DFT results

With r2SCAN+rVV10, we obtain for CdAl2Te2Se2 in P1 an electron effective mass of 0.22 electron masses.
With DFT-HSE06, we obtain for AuAlSnSe4 in I-4 an electron effective mass of 0.16 electron masses.
Calculations on AlNbO6Pb2 in I4/m with WC yield an electron effective mass of 0.57 electron masses.
With r2SCAN+rVV10, we obtain for Ag2GeRb2Se4 in Fddd an electron effective mass of 0.26 electron masses.
Calculations on a 2D form of Br6Cu2Te in R-3 (2-layer slab) with rVV10 yield an electron effective mass of 0.34 electron masses.
With DFT-r2SCAN, we obtain for Ge2HfO8Ti in I-4 (superlattice period 1 + 1) (remark: doubtful) an electron effective mass of 6.92 electron masses.
With DFT-r2SCAN, we obtain for Ba4O10Pd2Pt in P2_1/c an electron effective mass of 3.60 electron masses.
With HSEsol+SOC, we obtain for CdFrP in P4/nmm an electron effective mass of 0.10 electron masses.
With DFT-r2SCAN, we obtain for LiPbBiF8 in I-4 an electron effective mass of 7.20 electron masses.
With DFT-r2SCAN, we obtain for Al2BaS2Se2 in Cccm (remark: doubtful) an electron effective mass of 0.67 electron masses.
With DFT-HSE06, we obtain for LaSe4Y in C2/m an electron effective mass of 0.43 electron masses.
Calculations on manganese(II) perrhenate in C2/m with r2SCAN+U+rVV10 yield an electron effective mass of 2.70 electron masses.
With DFT-PBEsol, we obtain for Cs2CuKRb2Sb2 in R-3m (biaxially strained by -2% in the (10-10) plane) an electron effective mass of 0.19 electron masses.
Calculations on ZrNb6Cl18 in R-3 with r2SCAN+rVV10 yield an electron effective mass of 5.40 electron masses.
Calculations on Ba4CO9Tl2 in Cm with DFT-r2SCAN yield an electron effective mass of 0.69 electron masses.
With DFT-HSE06, we obtain for AgS4TlZn2 in I-42m an electron effective mass of 0.16 electron masses.
Calculations on Ag3F6I2Nb in C2/m with DFT-r2SCAN yield an electron effective mass of 19.00 electron masses.
With optB86b-vdW, we obtain for CsLiZnTe2 in P3m1 an electron effective mass of 0.13 electron masses.
Calculations on Sb2ScSe6Tl3 in C2/m with r2SCAN+rVV10 yield an electron effective mass of 0.27 electron masses.
Calculations on C9H24Al2N2 in P2/c with r2SCAN+rVV10 yield an electron effective mass of 0.78 electron masses.
With DFT-r2SCAN, we obtain for Ba4O12TiZr3 in P4/mmm (under an applied pressure of 2 GPa) an electron effective mass of 0.77 electron masses.
Calculations on C4H6 in C2/m (-2.25% biaxial strain in the (001) plane) with HISS yield an electron effective mass of 0.64 electron masses.
Calculations on Fe2K6O5 in Cm with r2SCAN+U yield an electron effective mass of 0.72 electron masses.
Calculations on GeLi2Se4U in P2/m with DFT-r2SCAN yield an electron effective mass of 5.60 electron masses.
Calculations on Sr2Ca2Bi2S in I4/mmm with r2SCAN+rVV10 yield an electron effective mass of 0.29 electron masses.
With DFT-PBEsol, we obtain for LuOPZn in R-3m an electron effective mass of 0.32 electron masses.
With DFT-r2SCAN, we obtain for Be3Cd2F12Rb2 in P2_13 an electron effective mass of 0.66 electron masses.
With DFT-PBEsol, we obtain for AgK2LiO4Pb in Cm (constrained to the K2NaLiPbO4 lattice) (remark: doubtful: the gap is so narrow that the bands may be inverted) an electron effective mass of 0.35 electron masses.
Calculations on mercuric fluoride in P4_2/mnm with DFT-HSE06 yield an electron effective mass of 0.38 electron masses.
Calculations on lithium metaborate in I-42d with DFT-r2SCAN yield an electron effective mass of 0.54 electron masses.
Calculations on In2MgS2Se2 in R-3m with r2SCAN+rVV10 yield an electron effective mass of 0.18 electron masses.
With rVV10, we obtain for C8H4N2S2 in P2_1/c (remark: doubtful) an electron effective mass of 4.20 electron masses.